{"formula": "orthorhombic CuSbS2(001)/cubic InP(100) junction", "xc": "r2SCAN+rVV10 with HSE06 band edges", "VBO (CuSbS2 − InP) [eV]": -0.585, "CBO (CuSbS2 − InP) [eV]": -0.328}
{"formula": "orthorhombic GeSe(100)/cubic Li3Sb(110) junction", "xc": "r2SCAN+rVV10 with HSE06 band edges", "VBO (GeSe − Li3Sb) [eV]": -0.59, "CBO (GeSe − Li3Sb) [eV]": -0.28}
{"formula": "cubic RbBr(110)/cubic Ge(110) junction, lattice match 2", "xc": "r2SCAN+rVV10 with HSE06 band edges", "VBO (RbBr − Ge) [eV]": -3.70, "CBO (RbBr − Ge) [eV]": 0.986}
{"formula": "cubic Ge(100)/half-Heusler HoNiSb(100) junction", "xc": "r2SCAN+rVV10 with HSE06 band edges", "remark": "4f levels left out", "VBO (Ge − HoNiSb) [eV]": 0.17, "CBO (Ge − HoNiSb) [eV]": 0.43}
{"formula": "δ-ZnCl2(100)/tetragonal Zr3GeO8(101) junction", "xc": "r2SCAN+rVV10 with HSE06 band edges", "VBO (ZnCl2 − Zr3GeO8) [eV]": 0.768, "CBO (ZnCl2 − Zr3GeO8) [eV]": 0.619}
{"formula": "c-BN(100)/orthorhombic ScAlN2(010) [wurtzite (10-10)] junction", "xc": "r2SCAN+rVV10 with HSE06 band edges", "VBO (BN − ScAlN2) [eV]": 1.47, "CBO (BN − ScAlN2) [eV]": 3.05}
{"formula": "Fd-3m Gd2Ti2O7(100) on Pna21 MgSiN2(010)", "xc": "r2SCAN+rVV10 with HSE06 band edges", "remark": "4f levels left out", "VBO (Gd2Ti2O7 − MgSiN2) [eV]": -1.99, "CBO (Gd2Ti2O7 − MgSiN2) [eV]": -3.09}
{"formula": "Fm-3m Cs2TeCl6(111) on P-62m CaAgP(10-10)", "xc": "r2SCAN+rVV10 with HSE06 band edges", "VBO (Cs2TeCl6 − CaAgP) [eV]": -2.57, "CBO (Cs2TeCl6 − CaAgP) [eV]": 0.47}
{"formula": "half-Heusler ZrCoBi(110)/cubic ZrO2(110) junction", "xc": "r2SCAN+rVV10 with HSE06 band edges", "VBO (ZrCoBi − ZrO2) [eV]": 3.52, "CBO (ZrCoBi − ZrO2) [eV]": -0.18}
{"formula": "P63/m AcBr3(11-20) on F-43m AlP(110)", "xc": "r2SCAN+rVV10 with HSE06 band edges", "VBO (AcBr3 − AlP) [eV]": -2.12, "CBO (AcBr3 − AlP) [eV]": 0.55}
{"formula": "orthorhombic Na2S5(110)/cubic BAs(110) junction", "xc": "r2SCAN+rVV10 with HSE06 band edges", "VBO (Na2S5 − BAs) [eV]": -0.59, "CBO (Na2S5 − BAs) [eV]": 0.44}
{"formula": "hexagonal LiO(11-20)/half-Heusler TmNiSb(110) junction", "xc": "r2SCAN+rVV10 with HSE06 band edges", "remark": "4f levels left out", "VBO (LiO − TmNiSb) [eV]": -3.32, "CBO (LiO − TmNiSb) [eV]": 0.66}
{"formula": "P-43m Cu3NbSe4(100) on P4/nmm LaSF(001)", "xc": "r2SCAN+rVV10 with HSE06 band edges", "VBO (Cu3NbSe4 − LaSF) [eV]": 1.13, "CBO (Cu3NbSe4 − LaSF) [eV]": 0.93}
{"formula": "orthorhombic P2O5(100)/chalcopyrite AgAlTe2(110) junction", "xc": "r2SCAN+rVV10 with HSE06 band edges", "VBO (P2O5 − AgAlTe2) [eV]": -6.33, "CBO (P2O5 − AgAlTe2) [eV]": -0.686}
{"formula": "cubic CuI(100)/zinc-blende ZnTe(100) junction, lattice match 2", "xc": "HSE", "remark": "not checked against measurements", "VBO (CuI − ZnTe) [eV]": 0.42, "CBO (CuI − ZnTe) [eV]": 0.93}
{"formula": "orthorhombic Sr2In2O5(100)/tetragonal PbTiO3(210) junction", "xc": "r2SCAN+rVV10 with HSE06 band edges", "VBO (Sr2In2O5 − PbTiO3) [eV]": 0.125, "CBO (Sr2In2O5 − PbTiO3) [eV]": -0.434}